r²SCAN run on Sc4HfTiIr6 [C2/m], +0.5% biaxial strain in the (100) plane finished: largest Sc–ligand distance in the first coordination shell = 3.424 angstrom, strain perpendicular to the (100) plane = -0.420 %